At the r²SCAN level, AlBa3HO4 [Pnma, orthorhombic] (temp. 300 K) shows a frequency below which heat is carried in 100 nm grains (50%) of 49 cm-1 and a frequency below which heat is carried in 100 nm grains (90%) of 203 cm-1. At the r²SCAN+rVV10 level, BaSrCa2Sb2O [I4mm] (at 600 K) shows a frequency below which heat is carried in 100 nm grains (50%) of 56 cm-1 and a frequency below which heat is carried in 100 nm grains (90%) of 182 cm-1. According to r²SCAN+U, double perovskite MnNiLu2O6 (temp. 300 K) has a frequency below which heat is carried in 100 nm grains (50%) of 73 cm-1 and a frequency below which heat is carried in 100 nm grains (90%) of 262 cm-1. According to r²SCAN+rVV10, Sr6Se5S [C2/m, monoclinic] (temp. 600 K) has a frequency below which heat is carried in 100 nm grains (50%) of 70 cm-1 and a frequency below which heat is carried in 100 nm grains (90%) of 116 cm-1. At the r²SCAN level, ordered ZnSe0.2S0.8 [I-4m2, tetragonal] (temp. 600 K) shows a frequency below which heat is carried in 100 nm grains (50%) of 62 cm-1 and a frequency below which heat is carried in 100 nm grains (90%) of 131 cm-1. According to r²SCAN+U, Fe3(BO3)2 [Pnnm] (at 600 K) has a frequency below which heat is carried in 100 nm grains (50%) of 88 cm-1 and a frequency below which heat is carried in 100 nm grains (90%) of 395 cm-1. At the r²SCAN level, ScGaO3 [C2/c] (at 600 K) shows a frequency below which heat is carried in 100 nm grains (50%) of 91 cm-1 and a frequency below which heat is carried in 100 nm grains (90%) of 257 cm-1. According to r²SCAN+rVV10, Al2Te2Se [Imm2] (at 300 K) has a frequency below which heat is carried in 100 nm grains (50%) of 53 cm-1 and a frequency below which heat is carried in 100 nm grains (90%) of 100 cm-1.